CrSe4Te (space group P2/m, #10) by mTASK → total magnetic moment 2.18 μB per formula unit
C15 LuFe2 (space group Fd-3m) by DFT-r2SCAN → total magnetic moment 3.7 μB per formula unit
NiPd6Cu (space group P4/mmm) by DFT-r2SCAN → magnetic moment 2.53 μB/formula unit
RaFe2OS2 (space group Pmmn) by DFT-r2SCAN → net moment per formula unit 0.00 μB